Computed values

[r2SCAN meta-GGA] aluminum vanadium oxide (Al2VO5) (space group Cmcm) (remark: the magnetic order is undecided): total magnetic moment per atom = 0.12 Bohr magnetons per atom
[HISS] inverse Heusler Mn2RuSn (space group F-43m), -1.5% equibiaxial strain in (111): total magnetic moment per atom = 2.07 Bohr magnetons per atom